Calculated properties

Task: estimate the HSE06 result for a cobalt-for-bismuth substitution in tetragonal Ag3BiO3 in I41, no. 80 (site 8b, x/a = 0.1, y/b = 0.78, z/c = 0.63).
Answer: (0/1-) charge transition level above the VBM 0.98 eV, (0/1-) charge transition level below the CBM 1.64 eV, (1-/4-) charge transition level above the VBM 2.47 eV and (1-/4-) charge transition level below the CBM 0.14 eV

Q: What does r2SCAN give for hexagonal Rb2GeSi3O9 in P63/m, no. 176?
A: The Rb root mean square displacement (1D RMSD) at 0 K is 0.048 angstrom, the Ge root mean square displacement (1D RMSD) at 0 K is 0.033 angstrom, the Si root mean square displacement (1D RMSD) at 0 K is 0.040 angstrom and the O root mean square displacement (1D RMSD) at 0 K is 0.057 angstrom.